Simulation summary

With r2SCAN meta-GGA, we obtain for orthorhombic Gd2Pt2Zn [Cmmm] a conventional cell volume of 222.6 Å³ and a number of formula units Z of 2.
With HSE06 hybrid DFT, we obtain for cubic IrAsSe [P213] a conventional cell volume of 209.6 Å³, a number of atoms in the cell of 12 and a volume per atom of 17.47 Å³.
With BLYP, we obtain for NbVF6 [I4/mmm] a conventional cell volume of 270.1 Å³, a number of atoms in the cell of 16 and a volume per atom of 16.88 Å³.
Calculations on tetragonal Ru2MoNiAl4 [P4mm] with HSEsol yield a conventional cell volume of 104.4 Å³ and a number of formula units Z of 1.